Calculated properties

We ran DFT-r2SCAN on NiCo2CuSn4 (C2/m) and found that its mean distance from the Co site to its 8 nearest neighbours is 2.575 Å.